trirutile Ta2MgO6, Ru on the Ta site (Ru_Ta), 1 out of 8 by DFT-PBEsol -> calculated energy separation between the highest filled and lowest empty states 0.617 eV
Np3Rb2CsO12 (space group R-3m, No. 166) by DFT (r2SCAN) -> avg. Bader vol. (Cs) 31.4 Å³, avg. Bader vol. (Rb) 30.6 Å³, avg. Bader vol. (Np) 13.4 Å³, avg. Bader vol. (O) 16.9 Å³
In2SiF6 (space group Fm-3m, No. 225) by r²SCAN+rVV10 -> self-trapping energy E_ST of a hole 1.80 eV, self-trapped hole level depth 3.87 eV
RbYTe2O6 (space group Pnma, No. 62) by HSE06+D3 -> calculated direct gap E_g^dir 4.13 eV
Al4InSb2As3 (space group I-4m2, No. 119) by optB86b-vdW -> effective mass of electrons 0.08 m0
MgCaLiSiN3 (space group C2/m, No. 12), holes in the valence band by HSE06 + spin-orbit coupling -> (PF/τ)_max (300 K) 7.2 ×10¹⁰ W/(m K² s), (PF/τ)_max (600 K) 20 ×10¹⁰ W/(m K² s), (PF/τ)_max (900 K) 31 ×10¹⁰ W/(m K² s)
AlSiS3 (space group P-31m, No. 162) by DFT-PBEsol -> bulk modulus 70 GPa
Nb2SiS10 (space group P21212, No. 18) by r²SCAN+rVV10 -> avg. Bader vol. (Nb) 11.9 Å³, avg. Bader vol. (Si) 5.4 Å³, avg. Bader vol. (S) 26.6 Å³
SnRbCl2I (110) surface (space group P-1, No. 2), 13.8 Å thick layer by hybrid DFT (HSE06) -> E_surf 0.1 J/m^2
CuCa2O2Br2 (space group I4/mmm, No. 139) by r²SCAN+rVV10 -> constant-volume specific heat capacity at 298 K 0.461 J g⁻¹ K⁻¹
CaS2O6 (space group R3, No. 146) by r²SCAN+rVV10 -> in-plane (ab) hole effective mass 12 m0, hole eff. mass (c direction) 1.2 m0
Bi4AuIn3 (space group I-42m, No. 121) by DFT (r2SCAN) -> lowest optical-branch frequency at the BZ center (negative for an imaginary mode) 23.86 1/cm
WGaInO6 (space group P-31c, No. 163) by DFT (r2SCAN) -> avg. Bader vol. (In) 11.8 Å³, avg. Bader vol. (Ga) 6.8 Å³, avg. Bader vol. (W) 8.5 Å³, avg. Bader vol. (O) 12.5 Å³
Ti3PtSr4O12 (space group P4/m, No. 83), holes in the valence band by HSE06 + spin-orbit coupling -> (PF/τ)_max (300 K) 7.6 ×10¹⁰ W/(m K² s), (PF/τ)_max (600 K) 12 ×10¹⁰ W/(m K² s), (PF/τ)_max (900 K) 13 ×10¹⁰ W/(m K² s)
AlCo2O4 (space group Imma, No. 74) by r²SCAN+U -> Co root mean square displacement (1D RMSD) at 298 K 0.057 Å, Al root mean square displacement (1D RMSD) at 298 K 0.058 Å, O root mean square displacement (1D RMSD) at 298 K 0.063 Å
β-CaSiO3 (001) surface (space group P-1, No. 2), O-terminated, with Ca and SiO beneath by DFT (r2SCAN) -> E_surf 0.8 J/m^2